DFT results

Within DFT (PBEsol), TiGeO$_4$ (F-43m, cubic) (remark: doubtful: the cell and its end members may not have kept one structure) is found to have an excess enthalpy over a mechanical mixture of Fd-3m TiO$_2$ and Fd-3m GeO$_2$ of -57.17 meV atom⁻¹.